First-principles data

| compound | space group | system | theory | remark | result | lab value |
|---|---|---|---|---|---|---|
| calcium selenite | P2_1/c | antimony on the selenium site (SbSe), substituted fraction x = 1/8 | HISS | - | calculated largest eigenvalue gap in the neighborhood of the Fermi level 3.504 eV; calculated occupied-unoccupied gap 2.272 eV; total magnetization of the cell 1 μB; largest on-site spin moment 0.165 μB | - |
| HgMg2S3 | Fdd2 | - | TASK | - | calculated largest eigenvalue gap in the neighborhood of the Fermi level 3.055 eV; calculated occupied-unoccupied gap 3.055 eV | - |
| M-carbon (C) | C2/m | neutral Li interstitial, 32-atom cell | GGA-PBEsol | - | calculated largest eigenvalue gap in the neighborhood of the Fermi level 1.635 eV; calculated occupied-unoccupied gap 0.000 eV | undoped C (diamond, Fd-3m): band gap 5.45 eV |
| BiAg2NaBr6 | R3 | - | DD-r2SCANH | - | calculated largest eigenvalue gap in the neighborhood of the Fermi level 4.352 eV; calculated occupied-unoccupied gap 4.352 eV | - |
| In4ClI3 | Cmmm | - | HISS | - | calculated largest eigenvalue gap in the neighborhood of the Fermi level 1.666 eV; calculated occupied-unoccupied gap 1.666 eV | - |
| calcium orthostannate | Pbam | - | HSE06+SOC | - | calculated largest eigenvalue gap in the neighborhood of the Fermi level 4.570 eV; calculated occupied-unoccupied gap 4.570 eV | band gap 5.05 eV |
| Cs2LuAgCl6 | Fm-3m | neutral Ag-on-Cs antisite, 40-atom cell | MS0 | - | calculated largest eigenvalue gap in the neighborhood of the Fermi level 3.664 eV; calculated occupied-unoccupied gap 3.664 eV | - |
| CuAu-ordered copper indium sulfide | - | antimony on the indium site (SbIn), Sb doping level: 6.25% | B1WC | doubtful: the k-points may have missed a band edge, or a crossing of bands | calculated largest eigenvalue gap in the neighborhood of the Fermi level 1.238 eV; calculated occupied-unoccupied gap 1.238 eV | CuInS2 (phase not stated): band gap 1.55 eV (single crystal, 4.2 K, A exciton energy plus exciton binding energy, In-rich p-type, photoluminescence) |
| perovskite calcium stannate | - | bismuth on the tin site (BiSn), substituted fraction x = 1/8 | HSE | - | calculated largest eigenvalue gap in the neighborhood of the Fermi level 2.012 eV; calculated occupied-unoccupied gap 0.776 eV; total magnetization of the cell 1 μB; largest on-site spin moment 0.173 μB | undoped CaSnO3 (orthorhombic perovskite, Pnma): band gap 4.4 eV |
| RbLiCl2 | P4/nmm | Br substituting for Cl (4-fold site), 6.25% Br | HSE | - | calculated largest eigenvalue gap in the neighborhood of the Fermi level 5.842 eV; calculated occupied-unoccupied gap 5.842 eV | - |
| PtBa4O6 | R-3c | niobium on the platinum site (NbPt), substituted fraction x = 1/4 | HSE | doubtful: the run may have ended in a false, metastable or unconverged electronic or spin state | calculated largest eigenvalue gap in the neighborhood of the Fermi level 3.039 eV; calculated occupied-unoccupied gap 0.000 eV | - |
| YSO | Cmce | neutral oxygen self-interstitial (O_i), cell size N_atoms = 36 | RS-DDH | - | calculated largest eigenvalue gap in the neighborhood of the Fermi level 2.605 eV; calculated occupied-unoccupied gap 2.605 eV | - |